Calculated properties

1. NaAgGa2S4 (I-4, tetragonal): PBEsol average volume per atom 21.9 Å3/atom
2. Ga5Ge3 (P-1, triclinic): r2SCAN theoretical density 5.64 g cm⁻³, formation energy with respect to competing phases 48 meV atom⁻¹, cohesion energy 3.18 eV atom⁻¹, total density of states (TDOS) at E_F 0.16 per eV per atom
3. Sc4NiSi8 (Pmm2): r2SCAN imaginary part of the dielectric constant due to interband transitions at 3 eV 18, imaginary part of the dielectric constant due to interband transitions at 5 eV 11
4. Y4IrCu3 (Pmm2, orthorhombic): r2SCAN density of states at the Fermi energy 0.65 per eV per atom
5. HgBe5I12 (C2): Slack's formula on r2SCAN's elastic constants κ_L (Slack, 300 K) 0.3 W/m·K
6. Lu7Pd2Te2 (Imm2): r2SCAN elastic stiffness constant C11 111 GPa, elastic stiffness constant C12 54.6 GPa, elastic stiffness constant C13 49.7 GPa, elastic stiffness constant C22 122 GPa, elastic stiffness constant C23 50.3 GPa, elastic stiffness constant C33 95.5 GPa
7. CuS3O9 (Cc, monoclinic): r2SCAN E_form -1.14 eV atom⁻¹
8. Sc5RuIr4 (P4/mmm, tetragonal): r2SCAN zz component of the Ru electric-field-gradient tensor in its principal axis system 2.25 ×10²¹ V/m², EFG asymmetry parameter η at the Ru site 0.00, magnitude of C_Q(Ru) 25.0 MHz, Ru NQR frequency ν_NQR (highest line) 7.51 MHz
9. Ca2TeO5 (P21/c, monoclinic): r2SCAN energy offset between the first and second valence bands 0.00 eV
10. non-crystalline SiN0.562 (mass density 2.362 g cm⁻³): r2SCAN+rVV10 (remark: a learned potential made the glass) harmonic c_V at 100 K 0.226 J/(g K), harmonic c_V at 150 K 0.393 J/(g K), harmonic c_V at 200 K 0.531 J/(g K), harmonic c_V at 250 K 0.640 J/(g K), harmonic c_V at 300 K 0.725 J/(g K), harmonic c_V at 400 K 0.842 J/(g K)
11. Cu2CdGeSe2Te2 (Fmm2), -0.8% uniaxial strain along [100]: BEEF-vdW average volume per atom 27.4 Å3/atom
12. interface of InGaSb (In fraction 0.3125) with AlSb grown on In0.25Al0.75Sb(001): HSE06+SOC conduction-band offset (AlSb minus In0.3125Ga0.6875Sb) 0.690 eV, valence-band offset (In0.3125Ga0.6875Sb minus AlSb) 0.426 eV, theoretical E_g(In0.3125Ga0.6875Sb) 0.255 eV, theoretical E_g(AlSb) 1.37 eV
13. LaCo3CuC (P6/mmm, hexagonal): r2SCAN bulk modulus B_0 153 GPa
14. Na2IrF6 (P42/mnm, tetragonal): r2SCAN total magnetic moment per atom 0.11 μ_B/atom
15. Zr2N2Te (P-3m1), -0.75% uniaxial strain along [11-20]: r2SCAN average lateral strain 0.229 %
16. NaO(110) surface (Cmce, orthorhombic), 8.6 Å thin film: r2SCAN+D3(BJ)-ATM E_surf 0.76 J m-2